Simulation summary

At the DFT-r2SCAN level, tetragonal Pr$_{2}$Pd$_{2}$Cd [P4/mbm, #127] shows a field gradient Vzz (Pd) of 9.24 ×10²¹ V/m², a field gradient's asymmetry (Pd) of 0.46, a quadrupole coupling size (Pd) of 148 MHz, a highest NQR line (Pd) of 42.6 MHz, a field gradient Vzz (Cd) of 4.72 ×10²¹ V/m² and a field gradient's asymmetry (Cd) of 0.00. At the r²SCAN with spin–orbit coupling level, monoclinic Ba$_{7}$B$_{4}$S$_{13}$ [C2/c, #15] shows a valence spin splitting of 0.00 meV, a valence spin splitting coefficient α of 0.00 eV Å, a conduction spin splitting of 0.00 meV and a conduction spin splitting coefficient α of 0.00 eV Å. At the r²SCAN+rVV10 level, tetragonal AgCuAl$_{2}$Te$_{4}$ [I$\bar{4}$2m, #121] shows an energy above hull of 22 meV/atom, a cohesive energy of 3.48 eV/atom, a density of 5.35 g/cm³ and a formation energy with spin-orbit coupling of -0.366 eV/atom. According to rev-vdW-DF2, monoclinic YAlCl$_{6}$ [C2, #5] (under biaxial strain of +2% in the (001) plane, other dimensions fixed) (remark: doubtful) has a hole mass (harmonic mean over directions) of 1.742 m_e. At the DFT-r2SCAN level, trigonal RbSb(AsO$_{4}$)$_{2}$ [P$\bar{3}$, #147] shows a bulk modulus of 27 GPa. At the DFT-r2SCAN level, monoclinic Ba$_{3}$LaPt$_{2}$O$_{9}$ [C2/c, #15] shows a sizes of spin moments (with spin-orbit coupling, Pt) of 0.11 μB and a net spin moment (with spin-orbit coupling) of 0.64 μB per formula unit. At the DFT-HSE06 level, orthorhombic Ag$_{5}$CrBr$_{8}$ [Cmmm, #65] shows a sizes of the largest moments within atomic spheres (Cr) of 2.97 μB. According to DFT-r2SCAN, tetragonal TiCuZn$_{2}$ [P4/mmm, #123] has a formation energy of -0.19 eV/atom.